First-principles data

[DFT (r2SCAN)] Sn4Au3PtCa2 (P-4m2): shortest Au–Sn bond length = 2.63 Å, shortest Pt–Sn bond length = 2.70 Å, shortest Ca–Sn bond length = 3.44 Å
[DFT (r2SCAN)] PtNi12Sb3 (P4/mmm): distance between nearest nickel atoms = 2.56 Å, shortest Ni–Pt bond length = 2.56 Å, shortest Ni–Sb bond length = 2.58 Å
[r2SCAN+rVV10] Cs5Am2S4AtCl8 (Immm): distance between nearest sulfur atoms = 2.01 Å, shortest Am–Cl bond length = 2.69 Å, shortest Cs–Cl bond length = 3.45 Å, shortest Cs–At bond length = 3.71 Å
[DFT (r2SCAN)] Co8YLa3P8 (P4/mmm): shortest Co–P bond length = 2.20 Å, shortest Y–P bond length = 2.97 Å, shortest La–P bond length = 3.14 Å
[r2SCAN+rVV10] BiCaBa (I4/mmm): shortest Ca–Bi bond length = 3.42 Å, shortest Ba–Bi bond length = 3.67 Å
[DFT (r2SCAN)] AlGa2AgY (I-4m2): distance between nearest gallium atoms = 2.40 Å, shortest Ag–Ga bond length = 2.60 Å, shortest Ga–Al bond length = 2.60 Å, shortest Y–Ga bond length = 3.16 Å
[DFT (r2SCAN)] GaZr2 (P-62m): shortest Zr–Ga bond length = 2.75 Å
[r2SCAN+rVV10] Cu2K3RbAs2 (Pm): shortest Cu–As bond length = 2.32 Å, shortest K–As bond length = 3.37 Å, distance between nearest potassium atoms = 3.39 Å, shortest Rb–K bond length = 3.41 Å
[r2SCAN+U+rVV10] CsMnAcBr6 (P-31c): shortest Mn–Br bond length = 2.71 Å, shortest Ac–Br bond length = 3.03 Å, shortest Cs–Br bond length = 3.55 Å
[DFT (r2SCAN)] SrHf7O15 (P1): shortest Hf–O bond length = 1.97 Å, shortest Sr–O bond length = 2.39 Å
[DFT (r2SCAN)] Y2O2(CO3) (Cmcm): shortest C–O bond length = 1.27 Å, shortest Y–O bond length = 2.27 Å
[DFT (r2SCAN)] thorium selenite (P2_1/c): shortest Se–O bond length = 1.68 Å, shortest Th–O bond length = 2.33 Å
[DFT (r2SCAN)] UO8H7P3 (P2_12_12_1): shortest H–O bond length = 1.01 Å, shortest H–P bond length = 1.40 Å, shortest P–O bond length = 1.50 Å, shortest U–O bond length = 1.78 Å
[DFT (r2SCAN)] Zr4SiC2As (P-6m2): shortest Zr–C bond length = 2.34 Å, shortest Zr–As bond length = 2.74 Å, shortest Zr–Si bond length = 2.85 Å
[r2SCAN+rVV10] InKSiS4 (Cmcm): shortest Si–S bond length = 2.13 Å, shortest In–S bond length = 2.47 Å, shortest K–S bond length = 3.12 Å
[r2SCAN+rVV10] Tm2PrRb3Se6 (C2/m): shortest Tm–Se bond length = 2.85 Å, shortest Pr–Se bond length = 2.97 Å, shortest Rb–Se bond length = 3.34 Å
[DFT (r2SCAN)] AlCr3Nb2 (R-3m): distance between nearest chromium atoms = 2.41 Å, shortest Cr–Al bond length = 2.53 Å, shortest Nb–Al bond length = 2.84 Å
[r2SCAN+rVV10] C30H28S2 (P-1): shortest C–H bond length = 1.08 Å, distance between nearest carbon atoms = 1.21 Å, shortest C–S bond length = 1.72 Å
[DFT (r2SCAN)] HgRa2F6 (Immm): shortest Hg–F bond length = 2.40 Å, shortest Ra–F bond length = 2.69 Å
[r2SCAN+rVV10] Mg3Rb2SiAs4 (C222): shortest Si–As bond length = 2.44 Å, shortest Mg–As bond length = 2.60 Å, shortest Rb–As bond length = 3.59 Å
[DFT (r2SCAN)] Mg4YSr3 (P4/mmm): shortest Y–Mg bond length = 3.34 Å, shortest Sr–Mg bond length = 3.59 Å
[r2SCAN+rVV10] Ba2SeI (R-3m): shortest Ba–Se bond length = 3.23 Å, shortest Ba–I bond length = 3.54 Å
[DFT (r2SCAN)] Np2ScRb3O9 (P-3m1): shortest Np–O bond length = 2.03 Å, shortest Sc–O bond length = 2.16 Å, shortest Rb–O bond length = 2.96 Å
[DFT (r2SCAN)] InHf3 (Pm-3m): distance between nearest hafnium atoms = 3.12 Å, shortest Hf–In bond length = 3.12 Å